## TaW3Mo4 [Pmmm]
r2SCAN+SOC results
unit cell volume (8 atoms): 127.8 Å³

## Sn2GeSi [P-4m2]
LDA results
unit cell volume: 106.1 Å³
number of atoms in the cell: 4

## CMoV [P2/m, monoclinic]
HSEsol results
unit cell volume: 67.25 Å³
number of formula units Z: 2

## As4BeGe2Mg [I-42m, tetragonal]
PET-OMat-S (machine-learned potential) results
unit cell volume: 365.4 Å³
number of atoms in the cell: 16